Simulation summary

According to vdW-DF-C09, BiCsS₂ [R3̄m, #166] has a unit cell volume (hexagonal axes) of 360.5 Å³ and a number of formula units Z of 3.